DFT results

1. Sn₃ZrO₈ (No. 13): r2SCAN, Reuss's bound at 300 K bulk modulus in the Reuss approximation at T = 300 K from the r2SCAN meta-GGA 187.9 GPa